{"formula": "Ba3SiO5 (tribarium silicate)", "sg": "No. 140", "xc": "r2SCAN", "shortest Si–O bond length [Å]": 1.64, "shortest Ba–O bond length [Å]": 2.67}
{"formula": "Na4Cd3Se5", "sg": "Pnma", "xc": "r2SCAN+rVV10", "shortest Cd–Se bond length [Å]": 2.62, "shortest Na–Se bond length [Å]": 2.82}
{"formula": "Co3Ni2Rh2", "sg": "No. 12", "xc": "r2SCAN", "shortest Ni–Ni distance [Å]": 2.51, "shortest Co–Rh bond length [Å]": 2.52}
{"formula": "CaLaCrTaO6", "sg": "No. 7", "xc": "r2SCAN+U", "shortest Ta–O bond length [Å]": 1.96, "shortest Cr–O bond length [Å]": 2.02, "shortest Ca–O bond length [Å]": 2.29, "shortest La–O bond length [Å]": 2.32}
{"formula": "BiSb4S8", "sg": "No. 216", "xc": "r2SCAN+rVV10", "shortest Bi–S bond length [Å]": 2.62, "shortest Sb–S bond length [Å]": 2.64}
{"formula": "Ti3In2Al", "sg": "P4/mmm", "xc": "r2SCAN", "shortest Ti–Al bond length [Å]": 2.81, "shortest In–In distance [Å]": 2.93, "shortest Ti–Ti distance [Å]": 2.93}
{"formula": "ZrTi5Sn3", "sg": "P63/mcm", "xc": "r2SCAN", "shortest Ti–Sn bond length [Å]": 2.72, "shortest Ti–Ti distance [Å]": 2.86, "shortest Zr–Zr distance [Å]": 2.86}
{"formula": "Cs2Ho2NpSe6", "sg": "No. 12", "xc": "r2SCAN+rVV10", "shortest Np–Se bond length [Å]": 2.83, "shortest Ho–Se bond length [Å]": 2.85, "shortest Cs–Se bond length [Å]": 3.58}
{"formula": "Fe2Ga", "sg": "No. 194", "xc": "r2SCAN", "shortest Fe–Ga bond length [Å]": 2.42, "shortest Fe–Fe distance [Å]": 2.48}
{"formula": "CsVPS5", "sg": "No. 2", "xc": "r2SCAN+rVV10", "shortest P–S bond length [Å]": 1.98, "shortest V–S bond length [Å]": 2.24, "shortest Cs–S bond length [Å]": 3.46}
{"formula": "Ca2Pt4SnSb3", "sg": "No. 115", "xc": "r2SCAN", "shortest Pt–Sb bond length [Å]": 2.59, "shortest Pt–Sn bond length [Å]": 2.68, "shortest Ca–Pt bond length [Å]": 3.40}
{"formula": "UI2F", "sg": "No. 160", "xc": "r2SCAN+rVV10", "shortest U–F bond length [Å]": 2.45, "shortest U–I bond length [Å]": 3.29}
{"formula": "Rb4LiCu3F12", "sg": "I4/mmm", "xc": "r2SCAN", "shortest Cu–F bond length [Å]": 1.88, "shortest Li–F bond length [Å]": 2.05, "shortest Rb–F bond length [Å]": 2.87}
{"formula": "Ca2GaRhO5", "sg": "No. 36", "xc": "r2SCAN", "shortest Ga–O bond length [Å]": 1.82, "shortest Rh–O bond length [Å]": 2.03, "shortest Ca–O bond length [Å]": 2.26}
{"formula": "Ti8NiZn3", "sg": "No. 123", "xc": "r2SCAN", "shortest Ti–Ni bond length [Å]": 2.62, "shortest Ti–Zn bond length [Å]": 2.75}
{"formula": "Y6RuBi2", "sg": "No. 189", "xc": "r2SCAN+rVV10", "shortest Y–Ru bond length [Å]": 2.87, "shortest Y–Bi bond length [Å]": 3.26}
{"formula": "RbCo2Cl6", "sg": "No. 15", "xc": "r2SCAN+U+rVV10", "shortest Co–Cl bond length [Å]": 2.20, "shortest Rb–Cl bond length [Å]": 3.29}
{"formula": "Ba8RhAg6", "sg": "R-3", "xc": "r2SCAN", "shortest Ag–Ag distance [Å]": 2.95, "shortest Ba–Rh bond length [Å]": 3.05, "shortest Ba–Ag bond length [Å]": 3.33}
{"formula": "CuPdSbS3", "sg": "No. 19", "xc": "r2SCAN", "shortest Cu–S bond length [Å]": 2.27, "shortest Pd–S bond length [Å]": 2.33, "shortest Sb–S bond length [Å]": 2.52}
{"formula": "PtCu6Ag", "sg": "P4/mmm", "xc": "r2SCAN", "shortest Cu–Cu distance [Å]": 2.59, "shortest Pt–Cu bond length [Å]": 2.59, "shortest Cu–Ag bond length [Å]": 2.63}
{"formula": "Mn3SnO8", "sg": "No. 186", "xc": "r2SCAN+U", "shortest Mn–O bond length [Å]": 1.90, "shortest Sn–O bond length [Å]": 2.02}
{"formula": "MgBrCl (magnesium bromide chloride)", "sg": "No. 12", "xc": "r2SCAN+rVV10", "shortest Mg–Cl bond length [Å]": 2.51, "shortest Mg–Br bond length [Å]": 2.66}
{"formula": "Ca6Rh2Sn", "sg": "No. 71", "xc": "r2SCAN", "shortest Rh–Rh distance [Å]": 2.58, "shortest Ca–Rh bond length [Å]": 2.90, "shortest Ca–Sn bond length [Å]": 3.23}
{"formula": "C9H13N3O4", "sg": "No. 2", "xc": "r2SCAN+rVV10", "shortest H–N bond length [Å]": 1.03, "shortest H–O bond length [Å]": 1.03, "shortest C–H bond length [Å]": 1.08, "shortest C–O bond length [Å]": 1.22, "shortest C–N bond length [Å]": 1.32}
{"formula": "K4Au3I", "sg": "No. 166", "xc": "r2SCAN", "shortest K–Au bond length [Å]": 3.31, "shortest K–I bond length [Å]": 3.53}
{"formula": "K8H3Br4Cl", "sg": "No. 166", "xc": "r2SCAN+rVV10", "shortest K–H bond length [Å]": 2.98, "shortest K–Cl bond length [Å]": 3.07, "shortest K–Br bond length [Å]": 3.17}
{"formula": "Ba2LaCu2VO8", "sg": "No. 123", "xc": "r2SCAN", "shortest V–O bond length [Å]": 1.81, "shortest Cu–O bond length [Å]": 1.96, "shortest La–O bond length [Å]": 2.52, "shortest Ba–O bond length [Å]": 2.78}
{"formula": "Ba2AgCuTe2F2", "sg": "No. 115", "xc": "r2SCAN", "shortest Ba–F bond length [Å]": 2.67, "shortest Ag–Te bond length [Å]": 2.80, "shortest Cu–Te bond length [Å]": 2.80}
{"formula": "Ta2Co3", "sg": "No. 43", "xc": "r2SCAN", "shortest Co–Co distance [Å]": 2.34, "shortest Ta–Co bond length [Å]": 2.49}
{"formula": "Ca3AgAu2", "sg": "Cmmm", "xc": "r2SCAN", "shortest Ca–Au bond length [Å]": 3.08, "shortest Ca–Ag bond length [Å]": 3.14}
{"formula": "La5Co6", "sg": "No. 65", "xc": "r2SCAN", "shortest Co–Co distance [Å]": 2.25, "shortest La–Co bond length [Å]": 3.02}
{"formula": "AgCu2GeF8", "sg": "No. 2", "xc": "r2SCAN+U", "shortest Ge–F bond length [Å]": 1.80, "shortest Cu–F bond length [Å]": 1.94, "shortest Ag–F bond length [Å]": 2.26}